First-principles data

Calculations on the 189Os Mössbauer spectrum of NaLiOsCl6 (space group P-31c) with r2SCAN yield an isomer shift against a source of ¹⁸⁹Ir (Os) of 1.03 mm/s.

Calculations on the 189Os Mössbauer resonance in filled skutterudite Os4CeSb12 with r2SCAN yield an isomer shift against a source of ¹⁸⁹Ir (Os) of 0.77 mm/s.

With r2SCAN, we obtain for the 189Os Mössbauer resonance in OsFeRbO6 (space group P312) an isomer shift against a source of ¹⁸⁹Ir (Os) of -2.62 mm/s.